rhombohedral LiTaO₃, N–vacancy pair moving on the O sublattice, q = +1 by RPA+ on r2SCAN's orbitals (remark: this method missed its lab check) → migration barrier (within the (0 0 1) plane) 1.81 eV
Pd2Au2Sn [P3m1] by DFT-PBEsol → density of states within about 0.2 eV of the Fermi level 0.393 states/eV per atom
BaPdCm2O5 [P4/mbm] by DFT-r2SCAN → largest spin moment within a sphere 6.31 μB, best other order less best altermagnet -0.3 meV per magnetic atom
Bi1 Cu1 O6 Te1 [Pc, #7] by DFT-HSE06 → sizes of the largest moments within atomic spheres (Cu) 0.78 μB, sizes of the largest moments within atomic spheres (O) 0.14 μB, sizes of the largest moments within atomic spheres (Bi) 0.11 μB
Ti2CBi [R-3m] by DFT-r2SCAN → field gradient Vzz (Bi) -65.0 ×10²¹ V/m², field gradient's asymmetry (Bi) 0.00, quadrupole coupling size (Bi) 663 MHz, highest NQR line (Bi) 111 MHz
S2 Se1 Sn3 [Immm, #71] by rSCAN → volume 25.3 Å³ per atom
Sc5Pd4Si6 [Immm] by DFT-r2SCAN → shear modulus 74.7 GPa, Young's modulus 188 GPa, Poisson ratio 0.26, density 5.46 g/cm³, hydrostatic bulk modulus 131 GPa, universal anisotropy index 0.09
Cd1 Mg2 Te5 Zn2 [R3m, #160] by vdW-DF-cx → electron effective mass 0.10 electron masses
Pd1 Pt2 Sc1 [P4/mmm, #123] by DFT-r2SCAN → phonon-limited resistivity at 300 K 16.0 μΩ cm
Co5CdIn10 [Pm], (110) surface by DFT-r2SCAN → surface energy 0.81 J/m²
Ca1 In2 O8 Si2 [P2₁/c, #14] by DFT-r2SCAN → energy above hull 83 meV/atom, cohesive energy 5.60 eV/atom, density 4.01 g/cm³
Ca1 O11 P4 [P2₁/c, #14] by DFT-r2SCAN → rms displacement along one axis at 298 K (Ca) 0.096 Å, rms displacement along one axis at 298 K (P) 0.098 Å, rms displacement along one axis at 298 K (O) 0.135 Å
Cd4 Sn1 Te5 [Imm2, #44] by DFT-PBEsol → lowest optical phonon at the zone centre (negative if imaginary) 12.55 cm⁻¹
Al2 Ga1 Te3 [C2/m, #12] by r2SCAN+rVV10 → volume 31.2 Å³ per atom
Ac1 O7 Rb2 Ta2 [I4/mmm, #139] by DFT-r2SCAN → interband ε2 (0.5 eV) 0.07, interband ε2 (0.75 eV) 1.6, interband ε2 (1 eV) 1.3, interband ε2 (1.25 eV) 0.59, interband ε2 (1.5 eV) 0.55, interband ε2 (2 eV) 0.13
Pd1 Ta1 [P4/nmm, #129] by PET-OMat-S (machine-learned potential) → volume 16.7 Å³ per atom